DFT results

At the r²SCAN level, Lu4C3 (lutetium carbide) [I-43d] (temperature: 300, carriers: electrons, doping: 19) shows an effective polar optical phonon energy of 38 meV and an AMSET input longitudinal modulus of 158 GPa.